First-principles data

InSiO3 (P-31m) by TPSSh => calculated band gap 2.9 eV
monoclinic Bi2InBa (C2/c, no. 15) by r²SCAN+rVV10 => states at Fermi level with spin-orbit coupling 0.42 per eV per atom
hexagonal AlAg2Ba (P63/mmc, no. 194) by r²SCAN => mean Bader basin volume (Ba) 31.2 Å³, mean Bader basin volume (Ag) 28.2 Å³, mean Bader basin volume (Al) 20.0 Å³
Sr6N2Te3 (I4/mmm) by r²SCAN+rVV10 => rms displacement at 298 K (Sr, c) 0.115 Å, rms displacement at 298 K (Sr, perpendicular to c) 0.110 Å, rms displacement at 298 K (N, c) 0.102 Å, rms displacement at 298 K (N, perpendicular to c) 0.096 Å, rms displacement at 298 K (Te, c) 0.099 Å, rms displacement at 298 K (Te, perpendicular to c) 0.111 Å
BaAu2SnSe3S (P1), at 300 K by r²SCAN+rVV10 => lattice thermal conductivity 0.81 W/(m K), isotopically pure lattice thermal conductivity 0.81 W/(m K), lattice thermal conductivity in 100 nm grains 0.65 W/(m K), lattice thermal diffusivity 0.57 mm²/s, isochoric heat capacity 1.41 MJ/(m³ K), heat capacity weighted anharmonic linewidth percent of frequency 3.9
hexagonal Zn4NiLu (P-6m2, no. 187) by r²SCAN => mean Bader charge (Lu) 1.62 e, mean Bader charge (Ni) -0.66 e, mean Bader charge (Zn) -0.24 e
trigonal mercury monoxide (HgO) (P3221, no. 154), +4.5% (11-20) biaxial strain by BLYP+D3 => energy relative to the unstrained cell 24.20 meV/atom, mean in-plane stress, positive in tension 5.239 GPa
U6Ni (I4/mcm) by r²SCAN => unscreened plasma energy of free electrons 2.61 eV, least unscreened plasma energy over polarisations 2.18 eV, lowest plasmon 14.89 eV, plasmonic quality −ε1/ε2 at 633 nm 0.31, sunlight absorbed by an opaque piece 28 %, daylight through a 10 nm film 10 %
half-Heusler TbNiSb (F-43m), (100) surface, ending in half a plane of Ni over TbSb, from the bulk band edges by HSE06 (remark: 4f levels left out) => surface ionization energy 3.8 eV
Ti3C (R-3c) by MACE-MPA-0 (machine-learned potential) => volume 14 Å³/atom
tetragonal Ga3CuIr4 (I4/mmm, no. 139) by r²SCAN => nearest neighbours (Ir–Ga) 2.57 Å, nearest neighbours (Ir–Cu) 2.61 Å
Ca2InGaN2 (P4mm) by r²SCAN => lattice constant a 3.610 Å, lattice constant c 7.871 Å, density 4.737 g/cm³, mean distance to the nearest neighbour 2.105 Å, mean distance from N to its nearest neighbour 1.961 Å
beta-gallium sesquioxide, interstitial nitrogen by HSE06 (remark: further charges may be stable) => zero phonon line (electron capture at charge +1) 2.12 eV, relaxation energy (electron capture at charge +1) 1.54 eV, mean phonon energy (electron capture at charge +1) 102 meV, lower bound on the Huang Rhys factor (electron capture at charge +1) 15.1, classical barrier to nonradiative capture (electron capture at charge +1) 0.05 eV
I4mm Pb2ZrTiO6(110) [perovskite (100)] on P21/c As2Se3(010) by r²SCAN+rVV10 => work of separation 0.447 J/m², shortest distance across 2.83 Å, interface dipole 0.341 eV
AcZn2PN4 (I-42m) by SCAN0 => calculated band gap 3.7 eV
triclinic C14H14O2Se (P-1, no. 2) by r²SCAN+rVV10 => energy above hull 218 meV/atom, cohesive energy 4.90 eV/atom, density 1.59 g/cm³